Calculated properties

When KLi₄NbO₅ (P-1) is calculated with DFT-LDA, the volume of the conventional unit cell is 225.5 Å³, the number of formula units Z is 2 and the volume per atom is 10.25 Å³.
When Co₃Au₃O₈ (R32) is calculated with PET-OMat-S (machine-learned potential), the conventional cell volume (hexagonal axes, 42 atoms) is 526.4 Å³.
When BiNiPaO₆ (P312) is calculated with r2SCAN+U, the unit cell volume (Z = 1) is 116.9 Å³ and the volume per atom is 12.99 Å³.
We ran MS1 on Cd₄SnS₅ (I4/mmm) and found that its unit cell volume (20 atoms) is 428.1 Å³ and its volume per atom is 21.41 Å³.
When InGaN₂ (Pmc2₁) is calculated with PET-OMat-S (machine-learned potential), the cell volume V is 110.3 Å³, the number of atoms in the cell is 8 and the volume per atom is 13.79 Å³.
We ran BEEF-vdW on TiV₃Pb₂Ge₂ (P3m1) (remark: doubtful) and found that its unit cell volume is 152.3 Å³, its number of formula units Z is 1 and its volume per atom is 19.04 Å³.
We ran DFT (PBEsol) on Cr₂AuN (Pmmn) (remark: not the ground state; doubtful) and found that its unit cell volume (Z = 2) is 89.41 Å³.
When B2 NiMn (Pm-3m) is calculated with MACE-MPA-0 (machine-learned potential), the unit cell volume is 25.26 Å³ and the number of atoms in the cell is 2.
We ran r2SCAN meta-GGA on Mg₂TiIr₂ (P-3m1) and found that its unit-cell volume (5 atoms) is 88.20 Å³.
When Ir3ZnB2 (P6/mmm) is calculated with r2SCAN meta-GGA, the volume of the conventional unit cell is 76.26 Å³ and the number of formula units Z is 1.
We ran DFT (PBEsol) on Cs₃AgC₄ (I-4m2) and found that its unit cell volume (Z = 2) is 485.1 Å³ and its volume per atom is 30.32 Å³.
When Ba₂S₃ (Cmc2₁) is calculated with DFT (PBEsol), the conventional cell volume is 564.5 Å³ and the number of formula units Z is 4.
When InAl₂P₃ (I-4m2) is calculated with DFT (PBEsol), the volume of the unit cell is 263.8 Å³, the number of atoms in the cell is 12 and the volume per atom is 21.99 Å³.
We ran r2SCAN meta-GGA on Ruddlesden-Popper Ca₃Ti₂O₇ and found that its conventional cell volume is 571.2 Å³ and its number of atoms in the cell is 48.
When Y₆InSe₅ (C2/m) is calculated with r2SCAN+rVV10, the cell volume is 593.3 Å³ and the number of atoms in the cell is 24.
When C₁₀H₈Cl₂MnN₂ (Pban) is calculated with r2SCAN+rVV10, the cell volume V is 499.6 Å³ and the number of atoms in the cell is 46.
When pyrite-type CdSe₂ (Pa-3) is calculated with DFT (PBE), the unit-cell volume (Z = 4) is 307.3 Å³.
We ran r2SCAN meta-GGA on Sc₂ZrGa (P4/mmm) and found that its unit cell volume is 85.36 Å³ and its number of atoms in the cell is 4.
We ran rev-vdW-DF2 on YHf2N3 (P-3m1) and found that its unit-cell volume is 74.01 Å³ and its number of atoms in the cell is 6.
When LuScAl₂ (Fm-3m) is calculated with r2SCAN meta-GGA, the cell volume V is 323.2 Å³ and the number of formula units Z is 4.
We ran r2SCAN meta-GGA on CsGeIO6 (P312) and found that its unit cell volume (Z = 1) is 151.5 Å³ and its volume per atom is 16.83 Å³.
When marcasite-type ruthenium diphosphide (Pnnm) is calculated with HSE06 hybrid DFT, the conventional cell volume (6 atoms) is 85.62 Å³.
When BiClF2 (R3m) is calculated with vdW-DF-cx, the conventional cell volume (hexagonal axes, Z = 3) is 218.3 Å³.
When In₂SnTe₃ (P-3m1) is calculated with r2SCAN+rVV10, the cell volume V is 183.1 Å³ and the number of atoms in the cell is 6.